Computed values

We ran r2SCAN+D3(BJ) on an isolated sheet of rhombohedral hafnium tin platinum selenide HfSnPtSe<sub>6</sub> (space group #146) (1 monolayer) and found that its electron effective mass m* is 1.41 m₀.
When hexagonal potassium scandium oxide KScO<sub>2</sub> (space group #194) is calculated with r²SCAN, the electron effective mass m* is 0.91 m₀.